{"formula": "monoclinic Ba-Ca-Zn compound BaCaZn", "sg": "C2/m", "xc": "PET-OMAD-S (machine-learned potential)", "enthalpy of formation [eV atom⁻¹]": -0.09}
{"formula": "monoclinic barium ytterbium indium fluoride (BaYbInF7)", "sg": "P2/c", "xc": "r²SCAN", "enthalpy of formation [eV atom⁻¹]": -3.62}
{"formula": "monoclinic BeMg5S3Te3", "sg": "Cm", "xc": "GGA-PBEsol", "enthalpy of formation [eV atom⁻¹]": -1.01}
{"formula": "Cs2HfF4Cl2", "sg": "C2/m", "xc": "GGA-PBEsol", "enthalpy of formation [eV atom⁻¹]": -3.01}
{"formula": "orthorhombic lead tin mercury telluride (PbSnHgTe3)", "sg": "Imm2", "xc": "r²SCAN", "enthalpy of formation [eV atom⁻¹]": -0.25}
{"formula": "C12H17ClFNO", "sg": "P21", "xc": "r2SCAN+rVV10", "enthalpy of formation [eV atom⁻¹]": -0.28}
{"formula": "tetragonal lithium tantalum hydride (LiTaH4)", "sg": "P4/mmm", "xc": "r²SCAN", "enthalpy of formation [eV atom⁻¹]": -0.28}
{"formula": "monoclinic AuPO2", "sg": "Pm", "xc": "RPA@r2SCAN", "enthalpy of formation [eV atom⁻¹]": -1.13}
{"formula": "Mg4VO5", "sg": "R-3m", "xc": "r2SCAN+U", "enthalpy of formation [eV atom⁻¹]": -2.86}
{"formula": "orthorhombic Ga3Cd2P3Se2", "sg": "Imm2", "xc": "r2SCAN+rVV10", "enthalpy of formation [eV atom⁻¹]": -0.55}
{"formula": "CdZnSeTe", "sg": "P3m1", "xc": "GGA-PBEsol", "enthalpy of formation [eV atom⁻¹]": -0.45}
{"formula": "tetragonal Sb2AsBi", "sg": "I-42d", "xc": "LDA", "remark": "doubtful: it includes the strain energy of another functional's geometry", "enthalpy of formation [eV atom⁻¹]": 0.13}
{"formula": "orthorhombic sodium gallium fluoride (Na2GaF5)", "sg": "Cmcm", "xc": "r²SCAN", "enthalpy of formation [eV atom⁻¹]": -2.98}
{"formula": "triclinic Ag8Sb5As3S16", "sg": "P1", "xc": "r²SCAN", "enthalpy of formation [eV atom⁻¹]": -0.22}
{"formula": "monoclinic Co-Ag-Cu compound Co3Ag2Cu", "sg": "C2/m", "xc": "r²SCAN", "enthalpy of formation [eV atom⁻¹]": 0.28}
{"formula": "orthorhombic InAlO2H2F4", "sg": "Imma", "xc": "HSE", "enthalpy of formation [eV atom⁻¹]": -2.43}
{"formula": "NiIrGe2", "sg": "Pmc21", "case": "1 + 1 superlattice", "xc": "GGA-PBEsol", "enthalpy of formation [eV atom⁻¹]": -0.37}
{"formula": "cubic Mo-Sn-Pb compound Mo6SnPb", "sg": "Pm-3", "xc": "r2SCAN+rVV10", "remark": "doubtful: it includes the strain energy of another functional's geometry", "enthalpy of formation [eV atom⁻¹]": 0.22}
{"formula": "SC16 gallium arsenide", "xc": "r²SCAN", "enthalpy of formation [eV atom⁻¹]": -0.30, "experiment": "GaAs (F-43m): formation enthalpy = -71 kJ/mol (298 K)"}
{"formula": "Hf4PdCuP2", "sg": "Pm", "xc": "r²SCAN", "enthalpy of formation [eV atom⁻¹]": -0.91}
{"formula": "orthorhombic Na2H2I3Br", "sg": "Fmm2", "xc": "GGA-PBEsol", "enthalpy of formation [eV atom⁻¹]": -0.82}
{"formula": "CsH2I", "sg": "Pmmn", "xc": "r²SCAN", "remark": "doubtful: it includes the strain energy of another functional's geometry", "enthalpy of formation [eV atom⁻¹]": -0.94}
{"formula": "orthorhombic La-Y-Au compound LaY3Au2", "sg": "Pmc2_1", "xc": "r²SCAN", "enthalpy of formation [eV atom⁻¹]": -0.67}
{"formula": "hexagonal SrNiO3", "sg": "P63/mmc", "xc": "r²SCAN", "enthalpy of formation [eV atom⁻¹]": -1.94}